Simulation summary

When Ba$_{3}$Mg$_{2}$Cu$_{2}$Sb$_{4}$ in #164 (temp. 300 K) is calculated with r2SCAN+rVV10, the a-axis phonon thermal conductivity κ$_{ph}$ is 3.5 W/m-K, the lattice contribution to the b-axis thermal conductivity is 3.5 W/m-K and the lattice thermal conductivity along the c axis is 2.9 W/m-K.